- CuGeAsSe (No. 31): HSE06 unit cell volume 175.8 Å³, number of formula units Z 2, volume per atom 21.97 Å³
- IrCoNi2Si8 (No. 10): PBE unit cell volume 165.6 Å³, number of formula units Z 1
- C12H10O2 (No. 14): HSE06+D3 unit cell volume 484.6 Å³, number of atoms in the cell 48
- Mo2P3 (No. 187): PET-MAD-S 1.6 (machine-learned potential) unit cell volume 77.11 Å³, number of atoms in the cell 5, volume per atom 15.42 Å³